Calculated properties

NaCl-type NdS(100) on top of rock-salt ThP(100)
functional: r2SCAN+rVV10
W$_{sep}$: 2.03 J m-2
minimum interfacial distance: 2.88 Å
CPD: -0.518 eV

antifluorite Ir$_{2}$P(111) on top of fcc Au(111)
functional: r2SCAN+rVV10
W$_{sep}$: 2.58 J m-2
minimum interfacial distance: 2.63 Å
CPD: -0.268 eV